crystal; symmetry; theory; remark; total spin moment [μB/formula unit]
BaCa2I6; P-31m; r²SCAN+rVV10; -; 0.00
La2Pt2SiAs; Imm2; r2SCAN; -; 0.00
AuFHg2Se2; C2; r²SCAN+D4; -; 0.00
InLiSiTe4; I-4; r²SCAN+rVV10; -; 0.00
Br6CrCu2; R-3; LDA; another spin order may be lower; 2.12
CrO2Sr; P4/mmm; PBE0; -; 0.00
Sc2FeRuCo4C2; I4/mmm; r2SCAN; another spin order may be lower; 4.07
Sn2V2Zn; P3m1; r2SCAN; -; 0.83
Ba2Cu2S5Th; C2/m; r2SCAN; -; 0.00
Cl4Hg5S; P-1; r²SCAN+rVV10; -; 0.00
As2Ba2OSr2; I4/mmm; r2SCAN; -; 0.00
GdGeZn; P6_3/mmc; r2SCAN; -; 0.00
CoO24P6Ti4; R-3; r²SCAN+U; -; 3.00
AsMn4Sb3; P-6m2; PBE; -; 12.63
CoLiP; P4/nmm; r2SCAN; the magnetic order is undecided; 0.43
GeSe; Pm; optB86b-vdW; -; 0.00